CdHfF₆ (Fm3̄m, #225); r²SCAN; net magnetic moment per f.u.: 0.00 Bohr magnetons
VSnS3Se (P21/m); r²SCAN+rVV10 (remark: another spin order may be lower); net magnetic moment per f.u.: 1.06 Bohr magnetons